First-principles data

| Crystal | Space group | System | Theory | Result |
|---|---|---|---|---|
| MnAl4 | Cmcm | double counting: fixed, bands: r2scan, kelvin: 600 | r2SCAN+DMFT at 600 K with a fixed double counting | magnetic ions' share of the states at the poorer edge of the gap by DMFT, taken as 0 if there is no gap or a wide band sets it 0.00 % |
| Li₂Nb₂Fe₃CoP₄ | P4̄2m, tetragonal | double counting: fixed, bands: r2scan, kelvin: 600 | r2SCAN+DMFT at 600 K with a fixed double counting | magnetic ions' share of the states at the poorer edge of the gap by DMFT, taken as 0 if there is no gap or a wide band sets it 0.00 % |
| MnRu3 | Pm-3m | double counting: fixed, bands: pbesol, kelvin: 600 | PBEsol+DMFT at 600 K with a fixed double counting | magnetic ions' share of the states at the poorer edge of the gap by DMFT, taken as 0 if there is no gap or a wide band sets it 0.00 % |
| GdMgPd | P6̄2m, hexagonal | - | PBEsol+DMFT at 600 K with a fixed double counting | magnetic ions' share of the states at the poorer edge of the gap by DMFT, taken as 0 if there is no gap or a wide band sets it 0.00 % |
| V₄Mo₃Al | P4/mmm, tetragonal | double counting: fixed, bands: pbesol, kelvin: 600 | PBEsol+DMFT at 600 K with a fixed double counting | magnetic ions' share of the states at the poorer edge of the gap by DMFT, taken as 0 if there is no gap or a wide band sets it 0.00 % |
| VRh₂Pt | P4/mmm, tetragonal | double counting: fixed, bands: r2scan, kelvin: 600 | r2SCAN+DMFT at 600 K with a fixed double counting | magnetic ions' share of the states at the poorer edge of the gap by DMFT, taken as 0 if there is no gap or a wide band sets it 0.00 % |
| TaNb₄Fe₄P₄ | I4/m, tetragonal | double counting: fixed, bands: pbesol, kelvin: 600 | PBEsol+DMFT at 600 K with a fixed double counting | magnetic ions' share of the states at the poorer edge of the gap by DMFT, taken as 0 if there is no gap or a wide band sets it 0.00 % |
| Fe₂Co₃Al | P3̄m1, trigonal | double counting: fixed, bands: r2scan, kelvin: 600 | r2SCAN+DMFT at 600 K with a fixed double counting | magnetic ions' share of the states at the poorer edge of the gap by DMFT, taken as 0 if there is no gap or a wide band sets it 0.00 %; mean lasting moment of the Fe atoms by DMFT 2.49 μB |